## CaLaPdCu in Amm2
DFT (r2SCAN) results
closest Pd–Cu contact distance: 2.71 Å
closest La–Cu contact distance: 3.05 Å
closest Ca–Cu contact distance: 3.08 Å